Formula  Symmetry  Theory  Result
MnCo2Pd9  P4/mmm  PET-OMat-S (machine-learned potential)  unit cell volume 175.8 Å³; number of formula units Z 1
Pb2ZrSnO6  R3m  revTPSS  unit cell volume (hexagonal axes, 30 atoms) 431.4 Å³; volume per atom 14.38 Å³
Nb2As3P  C2/m  MACE-MPA-0 (machine-learned potential)  unit cell volume 422.3 Å³; number of formula units Z 4; volume per atom 17.60 Å³
ErIr2Si2  I4/mmm  DFT-r2SCAN  unit cell volume 161.6 Å³; number of atoms in the cell 10
Si3GeO8  R-3  MS2  unit cell volume (hexagonal axes) 275.6 Å³; number of formula units Z 3
BeMg3Se4  I-42m  SCAN0  unit cell volume (Z = 2) 372.8 Å³
cristobalite-type boron orthophosphate  -  DFT-r2SCAN  unit cell volume 125.9 Å³; number of atoms in the cell 12; volume per atom 10.49 Å³
In3SbTe2 (indium antimony telluride)  I4/mmm  MACE-MPA-0 (machine-learned potential)  unit cell volume 359.9 Å³; number of atoms in the cell 12